First-principles data

Within PET-OMat-S (machine-learned potential), BiSrLi (Pnma) is found to have a cell volume V of 354.2 Å³ and a number of atoms in the cell of 12.

Within PBEsol, Ru8Mn4SbAs3 (Pm-3m) is found to have a volume of the unit cell of 217.3 Å³ and a number of formula units Z of 1.

Within r²SCAN, Pd3Mo (P63/mmc) is found to have a unit cell volume of 119.4 Å³, a number of atoms in the cell of 8 and a volume per atom of 14.92 Å³.

Within SevenNet-0+D3(BJ) (machine-learned potential), BaO (P4/nmm) is found to have a unit-cell volume of 84.17 Å³, a number of atoms in the cell of 4 and a volume per atom of 21.04 Å³.

Within r²SCAN, ZrSi (Cmmm) is found to have a conventional cell volume of 73.06 Å³, a number of formula units Z of 2 and a volume per atom of 18.27 Å³.

Hg3MgTe4 (P-43m) was studied in HSE06, where its cell volume V equals 279.3 Å³, its number of formula units Z equals 1 and its volume per atom equals 34.92 Å³.

ordered AgAl0.5In0.5S0.5Te1.5 (P1) was studied in HSE06, where its unit-cell volume (8 atoms) equals 238.7 Å³ and its volume per atom equals 29.84 Å³.

In5PAsSb3 (R3m) was studied in PBEsol, where its volume of the unit cell (hexagonal axes) equals 943.0 Å³, its number of formula units Z equals 3 and its volume per atom equals 31.43 Å³.

Within r²SCAN, ZrEuS3 (Pnma) is found to have a unit cell volume of 443.2 Å³ and a number of atoms in the cell of 20.

InNa5S4 (P21/m) was studied in r²SCAN, where its cell volume equals 464.2 Å³ and its number of formula units Z equals 2.

Within r²SCAN, MgCa5B2N6 (Pmm2) is found to have a volume of the unit cell (Z = 1) of 197.8 Å³ and a volume per atom of 14.13 Å³.

Within r²SCAN, NbHfAgO5 (C2/c) is found to have a unit cell volume (32 atoms) of 502.7 Å³.

Within r2SCAN+rVV10, BiSn2Y6Se3 (C2/m) is found to have a unit cell volume of 651.8 Å³ and a number of formula units Z of 2.

Within PBE, Na3KSe2 (P-4m2) is found to have a unit cell volume of 178.6 Å³ and a number of formula units Z of 1.

Within PET-MAD-S 1.6 (machine-learned potential), WTa2HfC4 (R3m) is found to have a conventional cell volume (hexagonal axes, 24 atoms) of 268.4 Å³.

Mn (Fm-3m) was studied in r²SCAN, where its conventional cell volume equals 41.85 Å³ and its number of atoms in the cell equals 4.

Within r2SCAN+rVV10, LaTlI (P-3m1) is found to have a cell volume of 221.2 Å³ and a number of formula units Z of 2.

Within LDA, InPd2Pu2 (P4/mbm) (remark: not the ground state) is found to have a cell volume of 208.2 Å³ and a number of atoms in the cell of 10.

Within PBE, GaInSb2 (P3m1) is found to have a unit cell volume of 134.7 Å³ and a number of formula units Z of 1.

Cu3MoO6 (P-1) was studied in r²SCAN, where its cell volume V (20 atoms) equals 256.4 Å³.

RuBa3O5 (P21/m) was studied in r²SCAN, where its volume of the unit cell equals 601.2 Å³ and its number of formula units Z equals 4.

MnBaSb2 (I4/mmm) was studied in PBEsol (remark: not the ground state), where its cell volume equals 459.2 Å³ and its number of atoms in the cell equals 16.

IrV5 (Cmmm) was studied in r²SCAN, where its conventional cell volume equals 158.9 Å³, its number of formula units Z equals 2 and its volume per atom equals 13.24 Å³.

Within PBEsol, ZnHg2Se3 (Cm) is found to have a unit cell volume (Z = 2) of 319.0 Å³.

ordered Sn0.5Si0.5O2 (C2) was studied in PBE, where its volume of the unit cell equals 467.1 Å³ and its number of atoms in the cell equals 24.

Pb2SnI6 (P-3m1) was studied in LDA, where its volume of the unit cell (Z = 1) equals 338.8 Å³.

Within r²SCAN, Ga4Au5Ni (C2/m) is found to have a cell volume of 348.6 Å³ and a number of formula units Z of 2.

orthorhombic Ta3N5 was studied in r2SCAN+SOC, where its volume of the conventional unit cell equals 408.6 Å³ and its number of atoms in the cell equals 32.

Within PBEsol, Bi2SrO4 (C2/m) is found to have a volume of the unit cell (28 atoms) of 508.5 Å³.

InZn2AgSc4 (R-3m) was studied in PET-OMat-S (machine-learned potential), where its unit cell volume (hexagonal axes) equals 487.1 Å³ and its number of atoms in the cell equals 24.

MgZrO3 (I4/mcm) was studied in rigid-ion Morse (force field), where its unit cell volume equals 257.0 Å³ and its number of formula units Z equals 4.

KLiCdS2 (P3m1) was studied in LDA, where its cell volume (Z = 1) equals 107.8 Å³.